Computed values

AgZn2AlSe4 (I-42m) was studied in r²SCAN, where its isotropically averaged refractive index n(λ → ∞) equals 2.519.